Simulation summary

With r²SCAN, we obtain for trigonal AlThSbO6 (P312, no. 149) an electron mass (in the ab plane) of 0.72 m_e and an electron mass (along c) of 0.61 m_e.
With r²SCAN, we obtain for monoclinic LiTeF5 (Cc, no. 9) an electron mass (at 10° from a) of 1.2 m_e, an electron mass (along b) of 1.5 m_e and an electron mass (at 10° from the normal to the ab plane) of 1.8 m_e.
Calculations on tetragonal CeHgV2O8 (I-4m2, no. 119) with r²SCAN yield an electron mass (along c) of 21 m_e.
Calculations on HgIn2UI6 (P1) with r²SCAN+U yield an electron mass (at 8° from a) of 43 m_e.
Calculations on Sr2GeO4 (Fddd) with r²SCAN yield an electron mass (along b) of 0.38 m_e, an electron mass (along a) of 0.41 m_e and an electron mass (along c) of 0.46 m_e.
Calculations on orthorhombic C3H8N2O6Zn (P2_12_12_1, no. 19) with r²SCAN+rVV10 yield an electron mass (along a) of 2.3 m_e and an electron mass (along b) of 19 m_e.
Calculations on triclinic NaC4N3 (P-1, no. 2) with r²SCAN yield an electron mass (at 27° from [11−1]) of 3.3 m_e, an electron mass (at 19° from c) of 7.2 m_e and an electron mass (at 20° from the normal to the bc plane) of 17 m_e.
With r²SCAN+U, we obtain for rhombohedral ZnNi3O7 (R-3, no. 148) an electron mass (in the ab plane) of 1.9 m_e and an electron mass (along c) of 2.1 m_e.
Calculations on monoclinic GeAsP (P2_1, no. 4) with r²SCAN+rVV10 yield an electron mass (at 2° from c) of 0.24 m_e and an electron mass (across that direction) of 0.31 m_e.
Calculations on BaMg2As2 (Pnma) with r²SCAN+rVV10 yield an electron mass (along b) of 0.23 m_e, an electron mass (along a) of 0.70 m_e and an electron mass (along c) of 1.6 m_e.
Calculations on CuGaIBr3 (P1) with r²SCAN+rVV10 yield an electron mass (along [110]) of 0.38 m_e, an electron mass (at 18° from [10−1]) of 0.53 m_e and an electron mass (at 3° from [01−1]) of 0.57 m_e.
Calculations on orthorhombic Bi3InSe6 (Cmc2_1, no. 36) with r²SCAN+rVV10 yield an electron mass (along a) of 0.18 m_e, an electron mass (along b) of 0.38 m_e and an electron mass (along c) of 2.9 m_e.